DFT results

amorphous Mo67Si33 (at.%) / DFT-r2SCAN (remark: a learned potential made the glass) / density: 8.203 g/cm³ / mean coordination: 12.327 / mean bond length: 2.790 Å / formation energy: -0.077 eV/atom
HgMg3S2Se2 in Pmm2 / DFT-r2SCAN / density: 4.080 g/cm³ / mean distance to the nearest neighbour: 2.505 Å / lattice constant a: 4.159 Å / lattice constant b: 4.169 Å / lattice constant c: 11.63 Å / mean distance from the Mg site to its 4 nearest neighbours: 2.517 Å
Li4RhH4 in I4/m / DFT-r2SCAN / density: 2.81 g/cm³ / energy above competing phases: -14 meV/atom / cohesive energy: 2.80 eV/atom / states at Fermi level: 0.13 per eV per atom; vs experimental value: density 2.707 g/cm³ (tetragonal, single crystal, single-crystal X-ray diffraction)
CaZnO2 in P21/m, at p = 2 GPa / DFT-r2SCAN / density: 4.571 g/cm³ / mean distance to the nearest neighbour: 2.013 Å / mean distance from the Zn site to its 2 nearest neighbours: 1.990 Å
Ni6Pd2Sn3Sb in Pmm2 / DFT-r2SCAN / density: 8.983 g/cm³ / mean distance to the nearest neighbour: 2.552 Å / lattice constant a: 4.332 Å / lattice constant b: 5.074 Å / lattice constant c: 8.770 Å / mean distance from Pd to its 6 nearest neighbours: 2.611 Å
beryllium diboride in F-43m / DFT-r2SCAN / density: 2.55 g/cm³ / energy above competing phases: 97 meV/atom / cohesive energy: 5.40 eV/atom; vs experimental value: BeB2 (hexagonal, P6/mmm): density 2.42 g/cm³ (theoretical density)
Na6Hf2O7 in P-1 / DFT-r2SCAN / density: 5.21 g/cm³ / energy above competing phases: 12 meV/atom / cohesive energy: 5.14 eV/atom
Cs2CuMnCl6 in I4/mmm / DFT-r2SCAN / density: 3.78 g/cm³ / energy above competing phases: 6 meV/atom / cohesive energy: 3.31 eV/atom
PtSi2 in P21/c / DFT-r2SCAN / density: 8.69 g/cm³ / cohesive energy: 5.43 eV/atom / states at Fermi level: 0.119 per eV per atom
amorphous Si0.77Al0.23O0.94N0.63 / a learned potential / density: 2.715 g/cm³ / number density: 81.296 atoms/nm³ / mean coordination of the cations: 4.042
amorphous Sb46Se54 (at.%) / r2SCAN+rVV10 (remark: a learned potential made the glass) / density: 5.335 g/cm³ / Young's modulus: 19.2 GPa / mean coordination: 2.58 / formation energy: -0.153 eV/atom
La3GaOS5 in Pnma / DFT-r2SCAN / density: 5.00 g/cm³ / energy above competing phases: -10 meV/atom / cohesive energy: 5.58 eV/atom
amorphous ZrO2–PbO–BaO (58 mol% ZrO2, 37 mol% PbO, 5 mol% BaO) / r2SCAN+rVV10 (remark: a learned potential made the glass) / density: 6.42 g/cm³
Ta4NbW in C2/m / DFT-r2SCAN / density: 15.71 g/cm³ / mean distance to the nearest neighbour: 2.800 Å / lattice constant a: 10.39 Å / lattice constant b: 3.264 Å / lattice constant c: 6.578 Å / β of the conventional cell: 108.5 °
C10H10AgClN4O4S in P21212 / r2SCAN+rVV10 / density: 2.16 g/cm³
V2MoTe2Se4 in P3m1 / r2SCAN+rVV10 / density: 6.18 g/cm³